First-principles data

Q: What does DFT (PBEsol) give for SnSc2GeO7 [Cm, #8]?
A: The volume of the conventional unit cell (Z = 2) is 292.2 Å³.

Task: estimate the optB88-vdW result for RbK2LuBr6 [R3].
Answer: volume of the unit cell (hexagonal axes, 30 atoms) 1141 Å³

Task: estimate the DFT (LDA) result for PdPt [P6_3/mmc, #194].
Answer: cell volume V (Z = 2) 57.68 Å³

Task: estimate the r²SCAN+rVV10 result for GaAuK2 [P4/nmm, #129].
Answer: cell volume V 283.2 Å³ and number of atoms in the cell 8

Q: What does PET-OMAD-S (machine-learned potential) give for Hg3MgSe4 [R3m, #160]?
A: The cell volume V (hexagonal axes) is 675.2 Å³ and the number of formula units Z is 3.

Task: estimate the DFT (r2SCAN) result for InB4O7 [Pmn2_1, #31].
Answer: unit cell volume (24 atoms) 202.1 Å³

Q: What does DFT (r2SCAN) give for Mg2PH [R-3m, #166]?
A: The volume of the conventional unit cell (hexagonal axes, 12 atoms) is 175.7 Å³.

Task: estimate the MACE-MPA-0 (machine-learned potential) result for Al2CoIr2FeSc2 [P-4m2, #115].
Answer: volume of the unit cell 116.6 Å³ and number of formula units Z 1

Task: estimate the SevenNet-l3i5 (machine-learned potential) result for La2AsTe [R-3m, #166].
Answer: cell volume (hexagonal axes, 12 atoms) 387.1 Å³ and volume per atom 32.26 Å³

Task: estimate the DFT (PBEsol) result for PdNi3GeSi3 [Pm].
Answer: cell volume 102.8 Å³ and number of formula units Z 1

Task: estimate the LAK result for ZrTiSi2 [P2/m].
Answer: unit cell volume 66.56 Å³ and number of formula units Z 1

Task: estimate the SOGGA result for HfRh [Pmma].
Answer: unit cell volume 199.8 Å³ and number of atoms in the cell 12

Q: What does DFT (PBEsol) give for AlBPSb [P3m1]?
A: The unit cell volume is 77.07 Å³ and the number of atoms in the cell is 4.

Q: What does Stillinger-Weber (force field) give for ordered ZnS0.5Se0.5 [Cm, #8]?
A: The unit-cell volume (16 atoms) is 343.1 Å³ and the volume per atom is 21.45 Å³.

Task: estimate the DFT (PBEsol) result for Si2GeC [P3m1, #156].
Answer: unit cell volume 61.00 Å³ and number of atoms in the cell 4

Q: What does DFT (r2SCAN) give for Zr3CP [Cmcm]?
A: The volume of the unit cell (Z = 4) is 333.4 Å³ and the volume per atom is 16.67 Å³.